Simulation summary

RuIr2NiSi8 (P2/m) was studied in PET-OMat-S (machine-learned potential), where its unit cell volume (Z = 1) equals 180.0 Å³.